Computed values

formula; symmetry; system; functional; result
Ca4PdO6; No. 167; holes; HSE06+SOC; "Seebeck coefficient S at T = 600 K and doping concentration 1e+18 cm⁻³ 813 μV K⁻¹; Seebeck coefficient S at T = 600 K and doping concentration 1e+19 cm⁻³ 615 μV K⁻¹; Seebeck coefficient S at T = 600 K and doping concentration 1e+20 cm⁻³ 417 μV K⁻¹; Seebeck coefficient S at T = 600 K and doping concentration 1e+21 cm⁻³ 221 μV K⁻¹"
MgYAlGe2(11-20) slab; No. 156; film thickness 8.5 Å; r2SCAN+SOC; surface electron affinity (EA) 3.61 eV